We ran r2SCAN+rVV10 on hexagonal ZnIn$_2$S$_4$ (space group P-3m1, No. 164) (T = 300 K) and found that its phonon thermal conductivity along the a axis is 5.7 W/(m K), its b-direction phonon thermal conductivity k$_{ph}$ is 5.7 W/(m K) and its κ$_{lat}$ (c axis) is 0.81 W/(m K).
When Bi2 O6 S1 (space group C2/c, No. 15) (T = 300 K) is calculated with r²SCAN, the phonon thermal conductivity along the a axis is 0.95 W/(m K), the b-direction phonon thermal conductivity k$_{ph}$ is 1.2 W/(m K) and the κ$_{lat}$ (c axis) is 1.7 W/(m K).
When B1 Ge1 Li1 O4 (space group I-4, No. 82) (T = 300 K) is calculated with r²SCAN, the phonon thermal conductivity along the a axis is 22 W/(m K), the b-direction phonon thermal conductivity k$_{ph}$ is 22 W/(m K) and the κ$_{lat}$ (c axis) is 22 W/(m K).
We ran r²SCAN on Cl9 Na2 O2 Pr4 (space group P2$_1$/m, No. 11) (T = 300 K) and found that its phonon thermal conductivity along the a axis is 0.53 W/(m K), its b-direction phonon thermal conductivity k$_{ph}$ is 0.93 W/(m K) and its κ$_{lat}$ (c axis) is 0.48 W/(m K).
We ran r²SCAN on Ba1 Ge2 O5 (space group Cmce, No. 64) (T = 300 K) and found that its phonon thermal conductivity along the a axis is 6.6 W/(m K), its b-direction phonon thermal conductivity k$_{ph}$ is 5.2 W/(m K) and its κ$_{lat}$ (c axis) is 2.4 W/(m K).
When Be2 Cr1 (space group P6$_3$/mmc, No. 194) (T = 600 K) is calculated with r²SCAN, the phonon thermal conductivity along the a axis is 17 W/(m K), the b-direction phonon thermal conductivity k$_{ph}$ is 17 W/(m K) and the κ$_{lat}$ (c axis) is 20 W/(m K).
When ZnSnP2O7 (space group P-1) (at 300 K) is calculated with r²SCAN, the phonon thermal conductivity along the a axis is 1.3 W/(m K), the b-direction phonon thermal conductivity k$_{ph}$ is 1.9 W/(m K) and the κ$_{lat}$ (c axis) is 1.2 W/(m K).
We ran r²SCAN on BaAuO2 (space group C2/m) (at 600 K) and found that its lattice contribution to the thermal conductivity is 1.8 W/(m K), its lattice thermal conductivity κ$_l$ in the absence of isotopic disorder is 1.8 W/(m K), its lattice thermal conductivity at a crystallite size of 100 nm is 1.5 W/(m K), its thermal diffusivity α (lattice only) is 0.81 mm²/s, its volumetric heat capacity at constant volume is 2.20 MJ/(m³ K) and its C$_v$-weighted anharmonic phonon linewidth as % of frequency is 7.2.
We ran r2SCAN+U on CoU2O6 (space group P321) (at 600 K) and found that its lattice contribution to the thermal conductivity is 2.8 W/(m K), its lattice thermal conductivity κ$_l$ in the absence of isotopic disorder is 2.8 W/(m K), its lattice thermal conductivity at a crystallite size of 100 nm is 2.3 W/(m K), its thermal diffusivity α (lattice only) is 0.94 mm²/s, its volumetric heat capacity at constant volume is 2.92 MJ/(m³ K) and its C$_v$-weighted anharmonic phonon linewidth as % of frequency is 5.2.
We ran r²SCAN on Hf3 N2 O3 (space group Cm, No. 8) (T = 600 K) and found that its phonon thermal conductivity along the a axis is 5.3 W/(m K), its b-direction phonon thermal conductivity k$_{ph}$ is 7.4 W/(m K) and its κ$_{lat}$ (c axis) is 7.8 W/(m K).
When Ge1 O8 Sr1 V2 (space group C2/c, No. 15) (T = 300 K) is calculated with r²SCAN, the lattice contribution to the thermal conductivity is 2.9 W/(m K), the lattice thermal conductivity κ$_l$ in the absence of isotopic disorder is 2.9 W/(m K), the lattice thermal conductivity at a crystallite size of 100 nm is 2.2 W/(m K), the thermal diffusivity α (lattice only) is 1.3 mm²/s, the volumetric heat capacity at constant volume is 2.18 MJ/(m³ K) and the C$_v$-weighted anharmonic phonon linewidth as % of frequency is 2.5.
When F1 Sb3 Sr5 (space group I4/mcm, No. 140) (T = 300 K) is calculated with r2SCAN+rVV10, the phonon thermal conductivity along the a axis is 0.94 W/(m K), the b-direction phonon thermal conductivity k$_{ph}$ is 0.94 W/(m K) and the κ$_{lat}$ (c axis) is 0.91 W/(m K).
When Ba2 O3 Zn1 (space group C2/c, No. 15) (T = 300 K) is calculated with r²SCAN, the phonon thermal conductivity along the a axis is 1.8 W/(m K), the b-direction phonon thermal conductivity k$_{ph}$ is 1.9 W/(m K) and the κ$_{lat}$ (c axis) is 2.2 W/(m K).
We ran r²SCAN on La2ZnTi2O8 (space group P-4m2) (at 300 K) and found that its lattice contribution to the thermal conductivity is 6.5 W/(m K), its lattice thermal conductivity κ$_l$ in the absence of isotopic disorder is 6.5 W/(m K), its lattice thermal conductivity at a crystallite size of 100 nm is 4.3 W/(m K), its thermal diffusivity α (lattice only) is 2.6 mm²/s, its volumetric heat capacity at constant volume is 2.47 MJ/(m³ K) and its C$_v$-weighted anharmonic phonon linewidth as % of frequency is 2.6.
We ran r2SCAN+rVV10 on Ag1 Ga1 Se4 Si1 (space group I-4, No. 82) (T = 300 K) and found that its phonon thermal conductivity along the a axis is 2.0 W/(m K), its b-direction phonon thermal conductivity k$_{ph}$ is 2.0 W/(m K) and its κ$_{lat}$ (c axis) is 2.2 W/(m K).
When BaTh(PO4)2 (space group C2/c) (at 300 K) is calculated with r²SCAN, the lattice contribution to the thermal conductivity is 1.4 W/(m K), the lattice thermal conductivity κ$_l$ in the absence of isotopic disorder is 1.4 W/(m K), the lattice thermal conductivity at a crystallite size of 100 nm is 1.2 W/(m K), the thermal diffusivity α (lattice only) is 0.66 mm²/s, the volumetric heat capacity at constant volume is 2.09 MJ/(m³ K) and the C$_v$-weighted anharmonic phonon linewidth as % of frequency is 2.8.